Mn3B7O13Cl (space group F-43c) was studied in r²SCAN+U, where its average atomic basin volume of manganese from Bader analysis equals 11.6 Å^3, its average atomic basin volume of boron from Bader analysis equals 1.2 Å^3, its average atomic basin volume of oxygen from Bader analysis equals 12.1 Å^3 and its average atomic basin volume of chlorine from Bader analysis equals 30.3 Å^3.
tetragonal perovskite lead titanate (r²SCAN-relaxed geometry) was studied in CAM-B3LYP, where its calculated bandgap energy equals 6.01 eV.
Within r²SCAN with HSE06 band edges, vanadium on the Mg site in Ca3MgO4 (space group Cmmm) (remark: Its formation energy is below zero at every Fermi level, so either the crystal takes up this defect in bulk, or a competing phase that would limit it isn't listed) is found to have an unpaired electron number in the q = +3 state of 0.00, an unpaired electron number in the q = +2 state of 1, an unpaired electron number in the q = +1 state of 2 and an unpaired electron number in the q = 0 state of 3.
HgCo2S4 (space group Fd-3m) was studied in r²SCAN+rVV10, where its ρ_calc equals 6.28 g/cm^3, its ΔE vs. competing phases equals 20 meV atom⁻¹ and its atomization energy per atom equals 3.71 eV/atom.
Ca2Ag2Sn3 (space group Cmcm) was studied in DFT-r2SCAN, where its perceptual lightness L* equals 76, its color coordinate a* equals -2, its CIELAB b* (+ yellow, − blue) equals -2 and its C* equals 2.
Sr2Au4AlSn3 (space group P-4m2) was studied in DFT-r2SCAN, where its minimum gold–aluminum bond distance d_min equals 2.70 Å, its minimum gold–tin bond distance d_min equals 2.70 Å and its minimum strontium–tin bond distance d_min equals 3.49 Å.
Ni4RhPd4 (space group I4/mmm) was studied in DFT-r2SCAN, where its K0 equals 196 GPa.
Within DFT-HSE06, dittmarite-type NH4CoPO4·H2O (100) (top layer O, then 2 H, from the bulk band edges) is found to have a surface ionisation energy of 6.70 eV.